Computed values

Formula & Symmetry & Functional & Result \\
\hline
rock-salt tin monosulfide & - & GGA-PBEsol & cell volume (Z = 4) 188.3 Å³ \\
Mg7In & No. 187 & GGA-PBEsol & cell volume 179.1 Å³; number of formula units Z 1 \\
CsFe3Sb5 & P6/mmm & r²SCAN & volume of the conventional unit cell (Z = 1) 247.7 Å³; volume per atom 27.52 Å³ \\
NiMn2Cl6 & C2/m & GGA-PBE & cell volume V (Z = 2) 393.7 Å³ \\